- Ag$_2$AlO$_4$Sc in P-3m1, SL with (m, n) = (1, 1): DFT (PBEsol) (remark: doubtful: two programs disagree under PBEsol) c-axis κ$_{lat}$ at 300 K 22.00 W/(m·K)
- Cd$_5$HgSe$_2$Te$_4$ in P3m1: r2SCAN meta-GGA (remark: doubtful) c-axis κ$_{lat}$ at 300 K 1.330 W/(m·K)